Simulation summary

NiSnF₆ (R3̄, no. 148), T/K = 300 by r2SCAN+U → intragrain lattice thermal conductivity along a for a grain size of 100 nm 4.7 W/(m·K), lattice thermal conductivity along the b axis within a single 100 nm grain 4.7 W/(m·K), lattice thermal conductivity along the c axis within a single 100 nm grain 6.6 W/(m·K)
La₂ScVS₆ (P2₁/c, no. 14), T/K = 300 by r2SCAN → intragrain lattice thermal conductivity along a for a grain size of 100 nm 1.5 W/(m·K), lattice thermal conductivity along the b axis within a single 100 nm grain 1.9 W/(m·K), lattice thermal conductivity along the c axis within a single 100 nm grain 2.1 W/(m·K)
SrSnS₂ (P2₁/c, no. 14), T/K = 300 by r2SCAN+rVV10 → intragrain lattice thermal conductivity along a for a grain size of 100 nm 2.1 W/(m·K), lattice thermal conductivity along the b axis within a single 100 nm grain 1.2 W/(m·K), lattice thermal conductivity along the c axis within a single 100 nm grain 2.2 W/(m·K)
K2Sm2IrO7 (R-3c), at 300 K by r2SCAN → intragrain lattice thermal conductivity along a for a grain size of 100 nm 1.7 W/(m·K), lattice thermal conductivity along the b axis within a single 100 nm grain 1.7 W/(m·K), lattice thermal conductivity along the c axis within a single 100 nm grain 2.5 W/(m·K)
h-MnScO₃, T/K = 300 by r2SCAN+U → intragrain lattice thermal conductivity along a for a grain size of 100 nm 5.0 W/(m·K), lattice thermal conductivity along the b axis within a single 100 nm grain 5.0 W/(m·K), lattice thermal conductivity along the c axis within a single 100 nm grain 7.8 W/(m·K)
Mg₂Rh₃O₈ (C2/m, no. 12), T/K = 600 by r2SCAN → intragrain lattice thermal conductivity along a for a grain size of 100 nm 2.2 W/(m·K), lattice thermal conductivity along the b axis within a single 100 nm grain 4.6 W/(m·K), lattice thermal conductivity along the c axis within a single 100 nm grain 5.0 W/(m·K)
InSbSe4 (P2/m), at 600 K by r2SCAN+rVV10 → intragrain lattice thermal conductivity along a for a grain size of 100 nm 0.36 W/(m·K), lattice thermal conductivity along the b axis within a single 100 nm grain 2.6 W/(m·K), lattice thermal conductivity along the c axis within a single 100 nm grain 2.2 W/(m·K)
Ca2Mg2GeSi (P4mm), at 300 K by r2SCAN → intragrain lattice thermal conductivity along a for a grain size of 100 nm 3.7 W/(m·K), lattice thermal conductivity along the b axis within a single 100 nm grain 3.7 W/(m·K), lattice thermal conductivity along the c axis within a single 100 nm grain 2.6 W/(m·K)
Sr₄RhNbO₈ (Cmmm, no. 65), T/K = 300 by r2SCAN → intragrain lattice thermal conductivity along a for a grain size of 100 nm 3.0 W/(m·K), lattice thermal conductivity along the b axis within a single 100 nm grain 2.2 W/(m·K), lattice thermal conductivity along the c axis within a single 100 nm grain 2.9 W/(m·K)
CaCrF₄ (I4/mcm, no. 140), T/K = 300 by r2SCAN+U → intragrain lattice thermal conductivity along a for a grain size of 100 nm 3.5 W/(m·K), lattice thermal conductivity along the b axis within a single 100 nm grain 3.5 W/(m·K), lattice thermal conductivity along the c axis within a single 100 nm grain 3.9 W/(m·K)
Zn₂MnPd₂O₈ (C2/m, no. 12), T/K = 300 by r2SCAN → intragrain lattice thermal conductivity along a for a grain size of 100 nm 3.4 W/(m·K), lattice thermal conductivity along the b axis within a single 100 nm grain 7.9 W/(m·K), lattice thermal conductivity along the c axis within a single 100 nm grain 7.2 W/(m·K)
MgIn₂GeN₄ (I4̄2m, no. 121), T/K = 300 by r2SCAN → intragrain lattice thermal conductivity along a for a grain size of 100 nm 21 W/(m·K), lattice thermal conductivity along the b axis within a single 100 nm grain 21 W/(m·K), lattice thermal conductivity along the c axis within a single 100 nm grain 16 W/(m·K)
BiSiTe3 (R-3), at 600 K by r2SCAN+rVV10 → intragrain lattice thermal conductivity along a for a grain size of 100 nm 1.0 W/(m·K), lattice thermal conductivity along the b axis within a single 100 nm grain 1.0 W/(m·K), lattice thermal conductivity along the c axis within a single 100 nm grain 0.29 W/(m·K)
Cd₂SnGeP₄ (I4̄, no. 82), T/K = 300 by r2SCAN → intragrain lattice thermal conductivity along a for a grain size of 100 nm 4.7 W/(m·K), lattice thermal conductivity along the b axis within a single 100 nm grain 4.7 W/(m·K), lattice thermal conductivity along the c axis within a single 100 nm grain 4.1 W/(m·K)
MoO₂ (R3m, no. 160), T/K = 300 by r2SCAN+U+rVV10 → intragrain lattice thermal conductivity along a for a grain size of 100 nm 73 W/(m·K), lattice thermal conductivity along the b axis within a single 100 nm grain 73 W/(m·K), lattice thermal conductivity along the c axis within a single 100 nm grain 1.8 W/(m·K)
Ba2Zn2Ga2Cr7Sn2O22 (P-3m1), at 300 K by r2SCAN+U (remark: metallic, and in good metals electrons carry most of the heat; the lattice part leaves out scattering by electrons, so may be too high) → intragrain lattice thermal conductivity along a for a grain size of 100 nm 4.9 W/(m·K), lattice thermal conductivity along the b axis within a single 100 nm grain 4.9 W/(m·K), lattice thermal conductivity along the c axis within a single 100 nm grain 1.8 W/(m·K)